DFT results

We ran r2SCAN with spin-orbit coupling on Tl2Si2O7 [C2/m] and found that its r²SCAN spin-splitting energy ΔE at the VBM is 0.000 meV, its coefficient of the k-linear term in the valence-band-edge spin splitting calculated with r2SCAN is 0.00 eV Å, its relative weight of the Rashba component in the r2SCAN valence-band-edge spin texture is 0.00 %, its spin splitting at the bottom of the conduction band with the r2SCAN meta-GGA is 0.000 meV and its r2SCAN k-linear spin-splitting coefficient at the CBM is 0.00 eV Å.